Calculated properties

Compound, Symmetry, Case, Theory, Result, observed
tetragonal VCu2, I4/mmm, "(101) face, 9.8 Å thick film", HISS, DOS within ~0.2 eV of E_F 0.538 states/eV per atom, -
tetragonal Nb4CrCuB4, P4/m, -, r2SCAN, DOS within ~0.2 eV of E_F 0.230 states/eV per atom; Voigt–Reuss–Hill shear modulus 177.6 GPa; Young's modulus (Voigt–Reuss–Hill average) 433.5 GPa; C11 444.7 GPa; C12 153.5 GPa; C13 170.3 GPa, -
1T-MoS2, -, at p = 1 GPa, r2SCAN+D3(BJ), DOS within ~0.2 eV of E_F 0.391 states/eV per atom; Fermi-surface average of v_F 4.092 10⁵ m/s, -
L12 Ni3Fe, -, "biaxial ε_∥ = +2.4%, (001) plane", r2SCAN, DOS within ~0.2 eV of E_F 0.597 states/eV per atom; Fermi-surface average of v_F 3.807 10⁵ m/s; near-E_F spin polarization -54.10 %; maximum spin magnetic moment on a single atom 3.236 Bohr magnetons; E_strain 10.20 meV/atom; average in-plane stress (tensile positive) 5.812 GPa, "unstrained Fe0.25Ni0.75 (Pm-3m): ordered moment 3.1 μB (single crystal, for Fe, 300 K, atomically ordered, neutron scattering)"
monoclinic Ti2TaMo6, C2/m, "(010) face, 6.6 Å thick film", HSE06, DOS within ~0.2 eV of E_F 0.846 states/eV per atom, -
tetragonal MnZn2InN, P4/mmm, -, HSE06, DOS within ~0.2 eV of E_F 0.274 states/eV per atom; near-E_F spin polarization 8.37 %; maximum spin magnetic moment on a single atom 3.996 Bohr magnetons, -
rhombohedral Ti2Nb5, R-3m, -, MS0, DOS within ~0.2 eV of E_F 1.662 states/eV per atom, -
tetragonal Pt2Ge2SSe3, I4/mmm, at p = 4 GPa, PBEsol, DOS within ~0.2 eV of E_F 0.395 states/eV per atom, -
hexagonal Hf3Pt2CoAl3, P-62m, -, LDA, DOS within ~0.2 eV of E_F 0.545 states/eV per atom, -
monoclinic Ru2Rh, C2/c, constrained to the Ru2Ni lattice, PBEsol, DOS within ~0.2 eV of E_F 0.765 states/eV per atom; direction-averaged resistivity scaling figure of merit (ρ_0λ) 6.413 10⁻¹⁶ Ω m², -
tetragonal Lu3RhNi2, P4/mmm, constrained to the Sc3RhNi2 lattice, r2SCAN, DOS within ~0.2 eV of E_F 0.511 states/eV per atom, -
cubic Y3ZrO, Pm-3m, -, r2SCAN+SOC, DOS within ~0.2 eV of E_F 1.219 states/eV per atom, -